Computed values

Within DFT (r2SCAN), Ga₅La₅Zn₂ (space group C2/m) is found to have an absorption of a small sphere in water (400 to 700 nm) of 18 μm²/μm³ and an absorption of a small sphere in water (700 to 1350 nm) of 5.9 μm²/μm³.

FeB2 (space group Pmmn) was studied in DFT (r2SCAN), where its absorption of a small sphere in water (400 to 700 nm) equals 9.7 μm²/μm³ and its absorption of a small sphere in water (700 to 1350 nm) equals 5.4 μm²/μm³.

Al₂HfPd₃ (space group P3̄m1) was studied in DFT (r2SCAN), where its absorption of a small sphere in water (400 to 700 nm) equals 22 μm²/μm³ and its absorption of a small sphere in water (700 to 1350 nm) equals 6.8 μm²/μm³.

Within r2SCAN+rVV10, LaSr₃Te₄ (space group Cmmm) is found to have an absorption of a small sphere in water (400 to 700 nm) of 1.6 μm²/μm³ and an absorption of a small sphere in water (700 to 1350 nm) of 10 μm²/μm³.

TaZr₂ (space group C2/m) was studied in DFT (r2SCAN), where its absorption of a small sphere in water (400 to 700 nm) equals 15 μm²/μm³ and its absorption of a small sphere in water (700 to 1350 nm) equals 4.0 μm²/μm³.

Within DFT (r2SCAN), InMgSr₄ (space group P4/mmm) is found to have an absorption of a small sphere in water (400 to 700 nm) of 46 μm²/μm³ and an absorption of a small sphere in water (700 to 1350 nm) of 6.6 μm²/μm³.

I₂PZr₂ (space group P3̄m1) was studied in r2SCAN+rVV10, where its absorption of a small sphere in water (400 to 700 nm) equals 15 μm²/μm³ and its absorption of a small sphere in water (700 to 1350 nm) equals 13 μm²/μm³.

Within DFT (r2SCAN), Ir₃Ta (space group P6₃/mmc) is found to have an absorption of a small sphere in water (400 to 700 nm) of 6.1 μm²/μm³ and an absorption of a small sphere in water (700 to 1350 nm) of 4.4 μm²/μm³.

Within DFT (r2SCAN), Al₃CuNi₂Zr₃ (space group P6̄2m) is found to have an absorption of a small sphere in water (400 to 700 nm) of 13 μm²/μm³ and an absorption of a small sphere in water (700 to 1350 nm) of 3.8 μm²/μm³.

Within DFT (r2SCAN), Fe₂IrSi (space group F4̄3m) is found to have an absorption of a small sphere in water (400 to 700 nm) of 15 μm²/μm³ and an absorption of a small sphere in water (700 to 1350 nm) of 4.7 μm²/μm³.

Within DFT (r2SCAN), HfZrSnC (space group P63mc) is found to have an absorption of a small sphere in water (400 to 700 nm) of 13 μm²/μm³ and an absorption of a small sphere in water (700 to 1350 nm) of 6.8 μm²/μm³.

Within r2SCAN+rVV10, GeSe₆Sn₅ (space group C2/m) is found to have an absorption of a small sphere in water (400 to 700 nm) of 8.0 μm²/μm³ and an absorption of a small sphere in water (700 to 1350 nm) of 2.0 μm²/μm³.

Fe4Co (space group I4/mmm) was studied in DFT (r2SCAN), where its absorption of a small sphere in water (400 to 700 nm) equals 14 μm²/μm³ and its absorption of a small sphere in water (700 to 1350 nm) equals 5.9 μm²/μm³.

mu-Co₇Mo₆ was studied in DFT (r2SCAN), where its absorption of a small sphere in water (400 to 700 nm) equals 9.7 μm²/μm³ and its absorption of a small sphere in water (700 to 1350 nm) equals 2.9 μm²/μm³.

Within DFT (r2SCAN), In₃RuSc₄ (space group P4/mmm) is found to have an absorption of a small sphere in water (400 to 700 nm) of 15 μm²/μm³ and an absorption of a small sphere in water (700 to 1350 nm) of 4.9 μm²/μm³.

Within DFT (r2SCAN), β′-NbRu is found to have an absorption of a small sphere in water (400 to 700 nm) of 7.5 μm²/μm³ and an absorption of a small sphere in water (700 to 1350 nm) of 4.9 μm²/μm³.

Within DFT (r2SCAN), Pd₄Si₃Sr₂ (space group Cmce) is found to have an absorption of a small sphere in water (400 to 700 nm) of 25 μm²/μm³ and an absorption of a small sphere in water (700 to 1350 nm) of 6.0 μm²/μm³.

Within DFT (r2SCAN), GaMg₂Y₃ (space group P3̄m1) is found to have an absorption of a small sphere in water (400 to 700 nm) of 16 μm²/μm³ and an absorption of a small sphere in water (700 to 1350 nm) of 5.1 μm²/μm³.

C₂HfMo (space group R3m) was studied in DFT (r2SCAN), where its absorption of a small sphere in water (400 to 700 nm) equals 6.7 μm²/μm³ and its absorption of a small sphere in water (700 to 1350 nm) equals 1.1 μm²/μm³.

InY₆Zn₂ (space group Immm) was studied in DFT (r2SCAN), where its absorption of a small sphere in water (400 to 700 nm) equals 24 μm²/μm³ and its absorption of a small sphere in water (700 to 1350 nm) equals 5.3 μm²/μm³.

Within DFT (r2SCAN), Au₂MoNi (space group P4mm) is found to have an absorption of a small sphere in water (400 to 700 nm) of 13 μm²/μm³ and an absorption of a small sphere in water (700 to 1350 nm) of 3.6 μm²/μm³.

CaRu2P2 (space group I4/mmm) was studied in DFT (r2SCAN), where its absorption of a small sphere in water (400 to 700 nm) equals 17 μm²/μm³ and its absorption of a small sphere in water (700 to 1350 nm) equals 7.0 μm²/μm³.

AgAl₂Sc₃ (space group P4/mmm) was studied in DFT (r2SCAN), where its absorption of a small sphere in water (400 to 700 nm) equals 19 μm²/μm³ and its absorption of a small sphere in water (700 to 1350 nm) equals 4.7 μm²/μm³.

ordered Cr₂In₀.₅Al₀.₅C (space group P6̄m2) was studied in DFT (r2SCAN), where its absorption of a small sphere in water (400 to 700 nm) equals 13 μm²/μm³ and its absorption of a small sphere in water (700 to 1350 nm) equals 4.7 μm²/μm³.

Within DFT (r2SCAN), Au₂PdSr (space group R3̄m) is found to have an absorption of a small sphere in water (400 to 700 nm) of 23 μm²/μm³ and an absorption of a small sphere in water (700 to 1350 nm) of 6.2 μm²/μm³.

Within DFT (r2SCAN), Ba2LaF8 (space group Immm) is found to have an absorption of a small sphere in water (400 to 700 nm) of 1.9 μm²/μm³ and an absorption of a small sphere in water (700 to 1350 nm) of 7.8 μm²/μm³.

Within DFT (r2SCAN), AsHf₆Sn₂ (space group P6̄2m) is found to have an absorption of a small sphere in water (400 to 700 nm) of 16 μm²/μm³ and an absorption of a small sphere in water (700 to 1350 nm) of 4.0 μm²/μm³.

Within DFT (r2SCAN), InSi₃Sr₄ (space group Pmm2) is found to have an absorption of a small sphere in water (400 to 700 nm) of 13 μm²/μm³ and an absorption of a small sphere in water (700 to 1350 nm) of 6.2 μm²/μm³.

Within DFT (r2SCAN), ordered Ba₀.₇₅Sr₀.₂₅Al₂ (space group R3m) is found to have an absorption of a small sphere in water (400 to 700 nm) of 17 μm²/μm³ and an absorption of a small sphere in water (700 to 1350 nm) of 4.7 μm²/μm³.

Within DFT (r2SCAN), LaPd2Au4 (space group I4/mmm) is found to have an absorption of a small sphere in water (400 to 700 nm) of 19 μm²/μm³ and an absorption of a small sphere in water (700 to 1350 nm) of 4.5 μm²/μm³.

NbV2Rh (space group Ama2) was studied in DFT (r2SCAN), where its absorption of a small sphere in water (400 to 700 nm) equals 11 μm²/μm³ and its absorption of a small sphere in water (700 to 1350 nm) equals 2.5 μm²/μm³.

Within DFT (r2SCAN), IrNbSi (space group P2₁/m) is found to have an absorption of a small sphere in water (400 to 700 nm) of 11 μm²/μm³ and an absorption of a small sphere in water (700 to 1350 nm) of 3.0 μm²/μm³.